r²SCAN+U run on CrSc3O6 in #148 finished: density = 4.14 g/cm³, energy above competing phases = -7 meV/atom
r2SCAN run on Pd2RbF5 in #74 finished: density = 5.03 g/cm³, energy above competing phases = 3 meV/atom, cohesive energy = 3.53 eV/atom
r²SCAN+rVV10 run on LiFeSe2 in R3m finished: density = 4.03 g/cm³, energy above competing phases = 104 meV/atom, cohesive energy = 3.64 eV/atom
r2SCAN run on W3Ba2Rb2O12 in #5 finished: density = 5.66 g/cm³, energy above competing phases = 51 meV/atom, cohesive energy = 5.98 eV/atom
r²SCAN+rVV10 run on Tl2CdSnSe4 in P4/nbm finished: density = 7.13 g/cm³, energy above competing phases = 11 meV/atom, cohesive energy = 3.09 eV/atom [measured: Tl2CdSnSe4 (α, tetragonal, I-42m): density 7.144 g/cm³ (calculated from X-ray lattice parameters)]
r2SCAN run on MoVCrO6 in #102 finished: density = 5.30 g/cm³, energy above competing phases = 15 meV/atom, cohesive energy = 5.79 eV/atom, states at Fermi level = 0.35 per eV per atom
r2SCAN run on ZnNaP in #62 finished: density = 3.77 g/cm³, energy above competing phases = 27 meV/atom, cohesive energy = 2.50 eV/atom
PBEsol run on antifluorite Li2Se in Fm-3m, +0.5% biaxial strain in the (001) plane finished: density = 2.911 g/cm³, mean distance to the nearest neighbour = 2.581 Å, shortest distance from Se to its first shell of neighbours = 2.581 Å, longest distance from Se to its first shell of neighbours = 2.581 Å, strain normal to the (001) plane = -0.267 % [measured: unstrained Li2Se (fluorite, Fm-3m): density 2.83 g/cm³ (X-ray)]
r2SCAN run on ordered CuHf0.5Zr0.5Se2 in #156 finished: density = 7.14 g/cm³, cohesive energy = 4.64 eV/atom, states at Fermi level = 0.588 per eV per atom
r2SCAN run on RuCeGe in #129 finished: density = 8.25 g/cm³, energy above competing phases = 13 meV/atom, cohesive energy = 5.44 eV/atom, states at Fermi level = 1.12 per eV per atom
r2SCAN run on VLi7O4F4 in #216 finished: density = 2.43 g/cm³, cohesive energy = 4.74 eV/atom
r2SCAN run on YCoH3 in Pm-3m finished: density = 5.87 g/cm³, energy above competing phases = 136 meV/atom, cohesive energy = 3.60 eV/atom, states at Fermi level = 0.33 per eV per atom